DFT (r2SCAN) run on C3Hf4N (space group R-3m) finished: shear modulus G = 201 GPa, modulus of elasticity in tension = 476 GPa, lateral contraction ratio ν = 0.19, ρ_calc = 12.9 g/cc, bulk modulus = 252 GPa, A^U = 0.00